We ran r²SCAN on Ba1 Mn2 N2 in I-4m2, tetragonal and found that its unit-cell volume (10 atoms) is 153.1 Å³ and its volume per atom is 15.31 Å³.
We ran r²SCAN on Ba1 Fe1 H6 Na1 in F-43m, cubic and found that its unit-cell volume is 446.8 Å³ and its number of formula units Z is 4.
We ran r2SCAN+rVV10 on C5H7Cl2NO2 in P21/c, monoclinic and found that its unit-cell volume (Z = 4) is 735.8 Å³ and its volume per atom is 10.82 Å³.
We ran r²SCAN on O5 Y2 Zr1 in Pnma, orthorhombic and found that its unit-cell volume is 456.0 Å³ and its number of formula units Z is 4.
We ran r²SCAN on Bi1 F6 K1 Mg1 in P-31c, trigonal and found that its unit-cell volume (18 atoms) is 310.1 Å³.
When Na2GaAlO4 in I-4 is calculated with r²SCAN, the unit-cell volume is 199.7 Å³ and the number of formula units Z is 2.
We ran r²SCAN on Bi12 O20 Ru1 in I23, cubic and found that its unit-cell volume is 1072 Å³ and its number of formula units Z is 2.
When Zr4Ni4LiAg in P4/m is calculated with PET-OMat-S (machine-learned potential), the unit-cell volume (10 atoms) is 168.0 Å³.
We ran mBEEF on InSb (indium monoantimonide) in P-6m2, hexagonal and found that its unit-cell volume (Z = 1) is 52.03 Å³.
When Heusler Rh2MnGe is calculated with r²SCAN, the unit-cell volume (Z = 4) is 220.0 Å³ and the volume per atom is 13.75 Å³.
When Ag5 Zn1 in P4/mmm, tetragonal is calculated with GGA-PBEsol, the unit-cell volume is 97.05 Å³, the number of formula units Z is 1 and the volume per atom is 16.17 Å³.
We ran GGA-PBEsol on Nb13 Ti4 in I4/m, tetragonal and found that its unit-cell volume is 587.9 Å³, its number of formula units Z is 2 and its volume per atom is 17.29 Å³.